Crystal  Space group  Case  Functional  Remark  Dissolution energy at saturation [eV]  Volume change [Å³ per solute atom]
GaV2C MAX phase  -  isolated Au solute atom  r2SCAN  it replaces Ga  0.07  3.5
B20 CoSi  P213  dilute Se solute  r2SCAN  it replaces Si  2.70  4.7